Simulation summary

AlSiCN (Pmc21) by hybrid DFT (HSE06) → computed band gap 3.88 eV
zinc orthostannate (Cmmm, #65), interstitial H (H_i) by DD-RSH-CAM → transition level above valence band (+1/0) 3.70 eV, transition level below conduction band (+1/0) 0.01 eV
chalcopyrite CdGeP2 (I-42d), -2% biaxial strain in the (110) plane by DFT-PBEsol → lowest optical phonon at the zone centre (negative if imaginary) 56.51 cm⁻¹
Sr2DyRuO6 (P21/c), (010) surface, ending in O over O and Sr, from the bulk band edges by hybrid DFT (HSE06) (remark: 4f levels left out) → surface ionization energy 6.55 eV
RbNa2BO3 (Pmmn, #59), negative charge carriers (e⁻) by HSE06 + spin-orbit coupling → Seebeck coefficient at 600 K (doping 1e+18 per cm³) -485 μV/K, Seebeck coefficient at 600 K (doping 1e+19 per cm³) -290 μV/K, Seebeck coefficient at 600 K (doping 1e+20 per cm³) -118 μV/K
Y2FeIrSi2 (P-4m2, #115) by DFT (r2SCAN) → formation energy -0.80 eV/atom
CoTeO4 (P2_1/c, #14) by r²SCAN+U → bulk over shear modulus 1.79, longitudinal sound speed 6.71 km/s, transverse sound speed 3.80 km/s, mean sound speed 4.23 km/s, Debye temperature 562 K, minimum lattice thermal conductivity 1.6 W/(m K)
Bi2MgPtO6 (P2_1/c, #14) by DFT (r2SCAN) → elastic constant (C46) -0.5 GPa
Y3Mg2CrS8 (R-3m, #166) by DFT (r2SCAN) → bulk modulus 68 GPa
Rh2CoSn(100) (I4/mmm, #139), film 6.0 angstroms in thickness by MS1 → work function 4.53 eV
NaInSeTe (I212121) by DFT (r2SCAN) → volume 33.9 Å³/atom
AlBP2 (I-42d, #122) by DFT (r2SCAN) → density 2.64 g/cm³, energy above competing phases 176 meV/atom, cohesive energy 4.58 eV/atom
YScZn (P4/nmm, #129) by DFT-PBEsol (remark: the magnetic order is undecided) → largest atomic moment 0.24 μB, magnetisation 0.09 T, size of the spin polarisation at Fermi level 5 %, lead of parallel spins over the best other order 1 meV per magnetic atom
SrCaZnAs2 (Cmc2_1, #36), +1.6% biaxial (100) strain at constant perpendicular cell length by hybrid DFT (HSE06) → computed smallest direct gap 1.327 eV, energy relative to the unstrained cell 4.062 meV/atom, mean in-plane stress, positive in tension 1.552 GPa
mitrofanovite Pt3Te4 (R-3m) by rev-vdW-DF2 → density 10.88 g/cm³, energy above competing phases -6 meV/atom, states at Fermi level 0.31 per eV per atom
SrAgP (10-10) deposited on tin monoxide (001) by r²SCAN+rVV10 with HSE06 band edges → valence offset (film less substrate) 0.41 eV, conduction offset (film less substrate) 1.11 eV
α-zinc diphosphide (P4_32_12, #96), T = 300 K by DFT (r2SCAN) → frequency below which heat is carried (50%) 43 cm-1, frequency below which heat is carried (90%) 84 cm-1
aluminum antimonide (110)/cesium hydride (100) interface by r²SCAN+rVV10 → work of separation 0.164 J/m², shortest distance across 3.61 Å, interface dipole 0.866 eV
Sr2CaZn9 (R-3m, #166) by DFT (r2SCAN) → shear modulus 22.6 GPa, Young's modulus 59.4 GPa, Poisson ratio 0.32, density 5.66 g/cm³, hydrostatic bulk modulus 53.5 GPa, universal anisotropy index 0.28
non-crystalline La2O3 by DFT (r2SCAN) (remark: a learned potential made the glass) → static dielectric constant 27.33, electronic dielectric constant 4.31
Cd2BiSbO6 (R-3, #148) by HISS → elastic constant C13 104.4 GPa, elastic constant C33 214.6 GPa, elastic constant C44 71.20 GPa, Poisson's ratio (Hill average) 0.305, longitudinal speed of sound in a polycrystal 5.703 km/s, transverse speed of sound in a polycrystal 3.021 km/s
monoclinic hafnium oxide (P2_1/c, #14), W–Zr defect pair (WHf–ZrHf) by DFT (r2SCAN) (remark: some electrons of W_Hf–Zr_Hf(-3) may be the host's own; some electrons of W_Hf(-3) may be the host's own) → binding energy (positive if they attract) (W_Hf(-3) + Zr_Hf(0) → W_Hf–Zr_Hf(-3)) 0.44 eV
AuGaO2 (R-3m, #166) by HSE06 + spin-orbit coupling → undoped Seebeck coefficient with scattering by density of states (600 K) -685 μV/K, undoped Seebeck coefficient with scattering by density of states (900 K) -490 μV/K
MgAlIn2 (I-4m2, #119), (001) in-plane biaxial strain of -3% by LAK → volume 22.3 Å³/atom